Simulation summary

Task: estimate the r2SCAN result for NiSn (P6/mmm).
Answer: unscreened plasma energy of the conduction electrons 4.73 eV, smallest principal Drude plasma energy ħω_p 3.82 eV, lowest plasmon excitation energy 15.56 eV, LSPR quality factor −ε′/ε″ (λ = 633 nm) 0.26, solar absorptance of an opaque sample 41 % and T_vis of a 10 nm film 36 %